DFT results

formula; symmetry; system; measured; method; remark; conduction-band effective mass [m_e]
ordered Sc0.25Ga0.25Al0.5N; Pm; -; -; mBJ; -; 0.33
SrCaMnS3; Cmcm; -; -; r2SCAN meta-GGA; -; 0.71
Ga2VI8; C2/m; -; -; r2SCAN+U+rVV10; -; 0.62
Tl2InBr5; I4mm; -; -; r2SCAN+rVV10; -; 0.54
ordered Mg0.5Cd0.25Zn0.25Se; P-42m; -; -; r2SCAN+D3(BJ)-ATM; -; 0.17
C11H12Cl3NO3; P-1; -; -; r2SCAN+rVV10; -; 3.60
Mg2ZnCd3O6; P1; -; -; DFT (PBEsol); -; 0.16
MnPd2O6; Pnnm; -; -; r2SCAN meta-GGA; -; 0.72
CaInMo2O8; I-4; -; -; r2SCAN+U; -; 4.90
Ba2CmMoO6; P-1; -; -; r2SCAN+U; -; 1.10
K2BaCd2S4; C2/m; -; -; v2-sregTM; -; 0.31
ordered Cs0.5Rb0.5H; R3m; -; -; mBEEF; -; 0.52
36H-silicon carbide; P3m1; -0.75% biaxial strain in the (0001) plane; unstrained SiC (α, P63mc): electron mass 0.6 m_e (averaged effective mass); GFN1-xTB (tight binding); -; 0.75
Li4NI; Pbcm; -; -; r2SCAN meta-GGA; -; 0.36
DySbI6; C2; -; -; r2SCAN+rVV10; -; 1.20
CdIn3AsSe4; C2221; -; -; HSE06 with spin-orbit coupling where it matters, over all directions; -; 0.13
PPbF7; P-1; -; -; HISS; -; 1.30
Cs2PtF4Br2; I4/mmm; -; -; DFT (PBEsol); -; 0.40
K5H4Cl; R-3m; -; -; r2SCAN meta-GGA; -; 0.71
CaAl2B2O7; R32; -; -; SCAN; -; 0.54
Ra2NiTe3O12; R-3m; -; -; r2SCAN+U; -; 0.39
CuScTe2; P-421m; -; -; r2SCAN+rVV10; -; 0.76
Rb6ZnCoO5; Cm; -; -; r2SCAN+U; -; 0.44
Sc2GaAlAs4; Amm2; -; -; r2SCAN meta-GGA; -; 0.41
Cu2BrCl3; C2/m; -; -; r2SCAN+rVV10; -; 2.60
Cs4As2O7; C2; -; -; r2SCAN meta-GGA; -; 0.49
C18H16BrFO2; P1; -; -; r2SCAN+rVV10; -; 7.00
Sc4P2Se3; C2/m; -; -; r2SCAN meta-GGA; doubtful; 0.45
RbPaOSe2; P21/m; -; -; r2SCAN+rVV10; -; 34.00
Ti3Si4C7; R3m; +0.8% biaxial strain in the (0001) plane; -; DFT (PBEsol); doubtful; 0.78
BiSc2NbO8; Cmmm; -; -; r2SCAN meta-GGA; -; 0.53
KCuPO4; Pbca; -; -; r2SCAN meta-GGA; -; 8.60